DFT results

| formula | space group | functional | result |
|---|---|---|---|
| InGaPSb | Pmm2 | PET-OMAD-S (machine-learned potential) | volume of the conventional unit cell 213.6 Å³; number of formula units Z 2 |
| BaCaS2 | R-3m | r²SCAN+rVV10 | cell volume V (hexagonal axes, 12 atoms) 329.8 Å³ |
| Ta3NbO6 | P-1 | r2SCAN | conventional cell volume 273.7 Å³; number of formula units Z 2 |
| LaNi2Ga | P6_3/mmc | r2SCAN | volume of the conventional unit cell (Z = 2) 145.7 Å³ |
| Ti2ClF7 | C2/c | r2SCAN | conventional cell volume 1595 Å³; number of formula units Z 8; volume per atom 19.94 Å³ |
| TaNiIr | P2_1/m | r2SCAN | cell volume V (Z = 2) 86.16 Å³; volume per atom 14.36 Å³ |
| CaIn2SnBi2 | Pmc21 | r²SCAN+rVV10 | unit-cell volume (12 atoms) 361.0 Å³ |
| Nb3Rh | P4/mmm | PBEsol | unit cell volume (Z = 1) 65.51 Å³; volume per atom 16.38 Å³ |
| BaAl2GaSi | I4mm | vdW-DF3-opt2 | conventional cell volume 218.0 Å³; number of atoms in the cell 10 |
| LuScO3 | P3m1 | PBE | cell volume (5 atoms) 61.28 Å³ |
| rhombohedral KNbO3 | - | PBEsol | conventional cell volume (hexagonal axes, 15 atoms) 192.5 Å³ |
| RuRh | Pmmn | PBEsol | unit cell volume (Z = 2) 53.67 Å³; volume per atom 13.42 Å³ |